| formula | space group | functional | result |
|---|---|---|---|
| BiNiRhO6 | P42nm | r2SCAN+U | me* (∥ ab) 1.5 m0; electron effective mass along the c axis 10 m0 |
| Y2InSn3 | #65 | r²SCAN | dNN(Sn–Sn) 3.07 angstrom; minimum indium–tin bond distance d_min 3.17 angstrom; minimum yttrium–tin bond distance d_min 3.17 angstrom |